crystal, space group, system, method, remark, result
ZrCo₃Ga₂, No. 164, -, r²SCAN, -, density 8.52 g/cm³; energy above competing phases 36 meV/atom; cohesive energy 4.58 eV/atom; states at Fermi level 0.28 per eV per atom
Ba₂Cu₃O₆, No. 69, -, r²SCAN, -, states at the Fermi level 0.57 per eV per atom
SrPt2AlGe, P4/nmm, -, r²SCAN, -, field gradient Vzz (Sr) 1.29 ×10²¹ V/m²; field gradient's asymmetry (Sr) 0.00; quadrupole coupling size (Sr) 9.53 MHz; highest NQR line (Sr) 1.59 MHz; field gradient Vzz (Al) -0.80 ×10²¹ V/m²; field gradient's asymmetry (Al) 0.00
SrTiNiP₂, No. 119, -, r²SCAN, -, permittivity at 633 nm (ε1) 12; permittivity at 633 nm (ε2) 9.4
Ag₂BiO₃, No. 34, -, HSE06 with spin–orbit coupling, -, undoped Seebeck coefficient (900 K) 436 μV/K
Sr3Mg2Cu2As4, P-3m1, -, r²SCAN, -, bulk over shear modulus 1.36; longitudinal sound speed 4.93 km/s; transverse sound speed 3.00 km/s; mean sound speed 3.32 km/s; Debye temperature 345 K; minimum lattice thermal conductivity 0.74 W/(m K)
TaVSn, No. 107, -, r²SCAN, -, theoretical band gap 0.00 eV
YNi6Ge4, P-6m2, -, r²SCAN, -, shear modulus 60.3 GPa; Young's modulus 161 GPa; Poisson ratio 0.34; density 8.21 g/cm³; hydrostatic bulk modulus 164 GPa; universal anisotropy index 0.10
ZrMoGe₄, No. 22, -, r²SCAN, -, density 7.935 g/cm³; mean distance to the nearest neighbour 2.631 Å; lattice constant a 5.028 Å; lattice constant b 8.866 Å; lattice constant c 8.970 Å; mean distance from the Zr site to its 10 nearest neighbours 2.845 Å
Si→B substitution at the NiSi₂(110)/Si(110) junction interface, -, 1.59×10¹⁴ cm⁻², r²SCAN, a nearly equal site gives another shift; an idealized interface; this method failed its lab check, "energy relative to the main interface site (in place of Si, in the interior of Si) 0.63 eV; energy relative to the main interface site (in place of Si, in the fifth atomic layer of Si) 0.47 eV; energy relative to the main interface site (in place of Si, in the third atomic layer of Si) 0.21 eV; energy relative to the main interface site (in place of Si, in the second atomic layer of Si) 0.00 eV; energy relative to the main interface site (in place of Si, in the first atomic layer of Si) 0.01 eV; energy relative to the main interface site (in place of Si, in the interior of NiSi2) 1.18 eV"
NiMn₂S₄, No. 12, -, PET-OMat-S (machine-learned potential), not the ground state, formation energy -0.54 eV per atom
Co₂Al₃, No. 139, -, r²SCAN, -, volume 12.2 Å³ per atom
Ba₂ScGaSe₅, No. 36, evaluated at temperature T = 300 K, r²SCAN+rVV10, -, median speed (heat carriers along the worst direction) 1.4 km/s; median lifetime (heat carriers along the worst direction) 24 ps
TmRuGe, No. 62, -, r²SCAN, -, absorption of a small sphere in water (400 to 700 nm) 15 μm²/μm³; absorption of a small sphere in water (700 to 1350 nm) 5.5 μm²/μm³
Cs₄NaHg₃F₁₂, No. 229, -, r²SCAN, -, log moment slope with log volume 0.15; hydrostatic bulk modulus 45.4 GPa
Ba₂Ge, No. 62, "Ba vacancy, direct coordinates 0.02 0.25 0.17, Wyckoff symbol 4c", HSE06, -, transition level above valence band (0/-1) 0.00 eV; transition level below conduction band (0/-1) 0.31 eV; transition level above valence band (-1/-2) 0.02 eV; transition level below conduction band (-1/-2) 0.29 eV